At the HSE06 hybrid DFT level, potassium yttrium zirconium oxide (KYZrO4) [Pbcm, orthorhombic] shows a calculated band gap of 5.06 eV.